First-principles data

Calculations on W6NiZn in Pm-3 with DFT-PBE yield a cell volume of 121.8 Å³, a number of atoms in the cell of 8 and a volume per atom of 15.23 Å³.
With DFT-r2SCAN, we obtain for YInAlN3 in P3m1, #156 a volume of the conventional unit cell (Z = 1) of 71.11 Å³.
With r²SCAN+rVV10, we obtain for WO3(N2O4) in P-421m a volume of the conventional unit cell of 293.2 Å³ and a number of atoms in the cell of 20.
With DFT-PBEsol, we obtain for In3GaAlAs5 in Cm a cell volume V of 517.0 Å³ and a number of formula units Z of 2.
Calculations on SnSi5C2Ge4 in Cm, #8 with DFT-PBE yield a unit cell volume of 448.8 Å³ and a number of atoms in the cell of 24.
Calculations on Ti2TaRh in Ama2 with DFT-r2SCAN yield a cell volume (16 atoms) of 257.1 Å³ and a volume per atom of 16.07 Å³.
Calculations on MnFe8Ni3 in Pmmm, #47 with DFT-PBEsol yield a unit-cell volume (Z = 1) of 133.6 Å³.
With PBE0-1/3+SOC, we obtain for GaPbO3 in P-31m, #162 a cell volume of 153.4 Å³ and a number of formula units Z of 2.
Calculations on TiPd3 in P63/mmc, #194 with DFT-r2SCAN yield a conventional cell volume (Z = 2) of 118.2 Å³.
With GFN1-xTB (tight binding), we obtain for Si5Ge6C in Pm, #6 a unit cell volume (Z = 1) of 255.8 Å³ and a volume per atom of 21.31 Å³.
Calculations on Na4Al3GaP4H4 in Cm with PET-MAD-S 1.6+D3(BJ) (machine-learned potential) yield a cell volume of 538.9 Å³ and a number of formula units Z of 2.
With PET-OMAD-S (machine-learned potential), we obtain for CsInBr3 in P-1 a cell volume of 416.2 Å³ and a number of atoms in the cell of 10.
With r²SCAN+rVV10, we obtain for Ag2HgSnTe2S2 in P1, #1 a cell volume (8 atoms) of 227.4 Å³.
With DFT-r2SCAN, we obtain for Ba4O3(O2) in I4mm, #107 a unit cell volume of 361.4 Å³ and a number of formula units Z of 2.
Calculations on VPd2 in Immm with DFT-PBEsol yield a cell volume (Z = 2) of 83.09 Å³.
Calculations on MgS2 in Pa-3, #205 with DFT-r2SCAN yield a unit cell volume of 227.9 Å³ and a number of formula units Z of 4.